DFT results

Compound & Space group & System & Theory & Remark & Result \\
\hline
Cu2CdSiTeS3 & Cm & - & HSE06 with spin–orbit coupling & - & intrinsic carrier concentration n_i at T = 900 K 1.5e+15 per cm³ \\
V3CrIr4 & Cmmm & - & r²SCAN & - & mean atomic volume 14 A^3/atom \\
AgMnBr3 & C2/m & - & r2SCAN+U+rVV10 & - & splitting between the top valence band and the next same-spin band 0.02 eV \\
(C4N2S6F4)(AsF6)2 & P-1 & - & r2SCAN+rVV10 & - & number of 2p electrons per nitrogen atom in filled states 3.2; occupied N 2p band centre relative to the VBM -4.54 eV; number of 3p electrons per sulfur atom in filled states 3.4; occupied S 3p band centre relative to the VBM -4.26 eV; number of 2p electrons per fluorine atom in filled states 5.4; occupied F 2p band centre relative to the VBM -4.82 eV \\
Mn2Fe3Rh2Ni3 & P4/mmm & - & GGA-PBEsol & - & mean atomic volume 11 A^3/atom \\
(001) parkerite-type Rh3Bi2Se2 surface & - & outermost layer 2 Se, subsurface RhBi & r²SCAN & - & surface energy 0.2 J/m^2 \\
C7H8N4Te & P2_1 & - & SCAN & doubtful & electron band mass 5.18 mₑ \\
ErMn2O5 & Pbam & - & r2SCAN+U & - & compression modulus 181 GPa \\
Sr2BiI & P4/mmm & P2/m-type order, 67% pairs of dissimilar atoms & SevenNet-0 (machine-learned potential) & - & mean atomic volume 39 A^3/atom \\
amorphous As29Se38Te33 & - & - & r2SCAN with HSE06's shift & a learned potential made the glass & refractive index at 1550 nm 3.490 \\
Ca3LaS4 & Cmmm & - & r²SCAN & - & calculated E_gap 0.0 eV \\
ordered Mg0.75Zn0.25O & P4/mmm & Al_Zn defect, under the most favorable growth conditions for the defect & r2SCAN with HSE06 band edges & - & defect formation energy at mid-gap -0.13 eV \\
Tl2ZrSeS2 & P21/m & - & r2SCAN+rVV10 & - & mean Bader atomic volume of thallium 29.3 Å3; mean Bader atomic volume of zirconium 12.9 Å3; mean Bader atomic volume of selenium 30.7 Å3; mean Bader atomic volume of sulfur 27.2 Å3 \\
BaPd2Te4 & P2_1/m & - & r2SCAN+rVV10 & - & number of 5p electrons per tellurium atom in filled states 4.4; occupied Te 5p band centre relative to the VBM -2.61 eV \\
(001) Ca2NiRuO6 surface & C2/m & outermost layer O, subsurface Ca & r²SCAN & - & electron work function 4.6 eV \\
CaGaGe & P6_3/mmc & - & r²SCAN & - & resistivity ρ at 300 K 110 micro-ohm cm \\